NaWBr6 (space group C2/c) / r2SCAN+U+rVV10 / net spin moment 0.00 μB per atom
BaSr3Zn (space group C2/m) / r2SCAN meta-GGA / ω_p 1.53 eV / RMS Fermi velocity 2.62 ×10⁵ m/s / λ × ρ_0 60.5 ×10⁻¹⁶ Ω m² / lowest plasma frequency ω_p 1.26 eV / maximum plasma frequency 1.73 eV / ρλ along the most favorable axis 47.2 ×10⁻¹⁶ Ω m²
SrGe2 (space group Pnma) / r2SCAN+rVV10 / net spin moment 0.00 μB per atom
CuPt₃O₄ (space group No. 223) / r2SCAN meta-GGA / B_0 227 GPa
scandium dioxide (space group No. 12) / DFT (PBEsol) / static dielectric constant ε_0 13.1
Ca₂CoSbO₆(010) slab (space group No. 14), terminated by 2 O, with Ca beneath, from the bulk band edges / r2SCAN+U / surface electron affinity 5.09 eV
Cr₂VS₄ (space group No. 8) / r2SCAN meta-GGA / net spin moment 0.00 μB per atom
CaScSn (space group No. 129), Mössbauer signal from 119Sn nuclei / r2SCAN meta-GGA / isomer shift (IS) at the Sn site relative to CaSnO₃ or SnO₂ 1.75 mm/s / tin quadrupole splitting Δ -0.17 mm/s / EFG V_zz (Sn) 2.06 ×10²¹ V/m² / EFG asymmetry parameter η at the Sn site 0.00
CuTi₄S₈ (space group No. 216) / r2SCAN meta-GGA / real part of the dielectric constant at a wavelength of 633 nm 4.7 / optical dielectric constant (imaginary part, 633 nm) 8.2
ZnMoN₂ (space group No. 194) / r2SCAN meta-GGA (remark: without LO-TO splitting) / highest optical phonon frequency at Γ 739 cm^-1
ScZr2Sn2 (space group P4/mbm) / r2SCAN meta-GGA / net spin moment 0.00 μB per atom
TeO2 (space group Pbcn), (120) surface / r2SCAN meta-GGA / E_surf 0.19 J/m^2